Within DFT (PBEsol), CuAu-type CuInSe2 is found to have a cell volume of 96.32 Å³ and a number of atoms in the cell of 4.

Zn3CdSSe2Te (space group P1) was studied in r2SCAN meta-GGA, where its conventional cell volume (8 atoms) equals 197.3 Å³ and its volume per atom equals 24.66 Å³.

Ta3Ti3In2 (space group I4mm) was studied in SG4, where its conventional cell volume equals 287.6 Å³ and its number of formula units Z equals 2.

Within MS0, BaSiN2 (space group I-42d) is found to have a conventional cell volume of 230.0 Å³, a number of atoms in the cell of 16 and a volume per atom of 14.38 Å³.

Rb3Ba4AgHf2Zr2Nb4O24 (space group Cmm2) was studied in r2SCAN meta-GGA, where its unit cell volume equals 1111 Å³ and its number of atoms in the cell equals 80.

BaSrMgIn (space group F-43m) was studied in DFT (PBEsol), where its unit cell volume equals 562.9 Å³ and its number of formula units Z equals 4.

Ti3SnO8 (space group Cmmm) was studied in r2SCANh, where its unit-cell volume equals 257.3 Å³ and its number of formula units Z equals 2.

Within DFT (PBEsol), MgHg2SeTe2 (space group Immm) is found to have a cell volume V (Z = 2) of 306.4 Å³.

Within MACE-MPA-0 (machine-learned potential), Si6Sn2CGe3 (space group Fmm2) is found to have a cell volume V (Z = 4) of 1050 Å³ and a volume per atom of 21.87 Å³.

Ta3Pt4C (space group Pm) was studied in r2SCAN meta-GGA, where its unit cell volume equals 1194 Å³, its number of formula units Z equals 10 and its volume per atom equals 14.93 Å³.

Within r2SCAN meta-GGA, SrNiGe3 (space group Fmm2) is found to have a volume of the conventional unit cell (Z = 4) of 379.7 Å³.

Within vdW-DF-C09, MoVSe4 (space group P-6m2) is found to have a unit cell volume of 121.5 Å³ and a number of formula units Z of 1.

LiAuBi2Se4 (space group P2/m) was studied in PET-OMat-S (machine-learned potential), where its volume of the unit cell (Z = 1) equals 202.2 Å³.

V3WCo4Ge4 (space group Pm) was studied in HSE06 hybrid DFT, where its cell volume V (12 atoms) equals 150.3 Å³.

TiSe (space group P-6m2) was studied in r2SCAN meta-GGA, where its cell volume V equals 34.28 Å³ and its number of atoms in the cell equals 2.

Li3C20Cl (space group Cmmm) was studied in r2SCAN meta-GGA, where its volume of the unit cell (Z = 2) equals 558.2 Å³.